compound & space group & theory & split-off energy of the valence edge in r2SCAN [eV] & spin splitting at the valence edge in r2SCAN [meV] & linear coefficient of the valence edge's spin splitting in r2SCAN [eV Å] & share of Rashba's pattern in the valence edge's spins in r2SCAN [%] & spin splitting at the conduction edge in r2SCAN [meV] \\
\hline
ordered Cd$_{0.2}$Zn$_{0.8}$Se & I-4m2 & r²SCAN with spin-orbit coupling & 0.364 & 0.000 & 0.01 & 0.00 & 0.000 \\